Simulation summary

MACE-MPA-0 (machine-learned potential) predicts that Ti2VPt (#123) has a cell volume V of 61.69 Å³ and a number of atoms in the cell of 4.